Calculated properties

r2SCAN+rVV10 run on W (110) coating on LaScO₃ (100) (remark: this method failed a lab check: a work of adhesion's change between two substrates) finished: work of separation = 2.05 J/m2, metal–substrate work of adhesion W_a (not exceeding 2σ_metal) = 2.05 J/m2, contact angle (CA) = 118 degrees
r2SCAN+rVV10 run on Pm-3m MgAg(110) on Im-3m W(110) finished: work of separation = 2.93 J/m2, shortest interatomic distance across the interface = 2.80 Å, work function difference (film minus the substrate) = -0.878 eV